Task: estimate the r²SCAN result for HfZrMoZn intermetallic (P4mm, no. 99).
Answer: worst-axis resistivity scaling figure of merit ρ<sub>0</sub> × λ 13.8 ×10⁻¹⁶ Ω m²

Q: What does r²SCAN give for Co5InGa4 (P4/mmm)?
A: The worst-axis resistivity scaling figure of merit ρ<sub>0</sub> × λ is 27.7 ×10⁻¹⁶ Ω m².

Task: estimate the r²SCAN result for AsNiSe (Pca2<sub>1</sub>, no. 29).
Answer: worst-axis resistivity scaling figure of merit ρ<sub>0</sub> × λ 16.4 ×10⁻¹⁶ Ω m²

Task: estimate the r²SCAN result for cesium cobalt phosphide (CsCo<sub>2</sub>P<sub>2</sub>) (I4/mmm, no. 139).
Answer: worst-axis resistivity scaling figure of merit ρ<sub>0</sub> × λ 237 ×10⁻¹⁶ Ω m²

Q: What does r²SCAN give for platinum germanide (PtGe) (C2/m, no. 12)?
A: The worst-axis resistivity scaling figure of merit ρ<sub>0</sub> × λ is 15.8 ×10⁻¹⁶ Ω m².

Q: What does r²SCAN give for Ti<sub>4</sub>Zn<sub>2</sub>In<sub>5</sub> intermetallic (P2/m, no. 10)?
A: The worst-axis resistivity scaling figure of merit ρ<sub>0</sub> × λ is 66.3 ×10⁻¹⁶ Ω m².

Q: What does r2SCAN+rVV10 give for Ba<sub>2</sub>NiPd intermetallic (R3m, no. 160)?
A: The worst-axis resistivity scaling figure of merit ρ<sub>0</sub> × λ is 43.7 ×10⁻¹⁶ Ω m² and the current spin polarization is -6 %.

Task: estimate the r²SCAN result for Y<sub>2</sub>Rh<sub>5</sub>InAl<sub>2</sub> intermetallic (P4/mbm, no. 127).
Answer: worst-axis resistivity scaling figure of merit ρ<sub>0</sub> × λ 32.9 ×10⁻¹⁶ Ω m²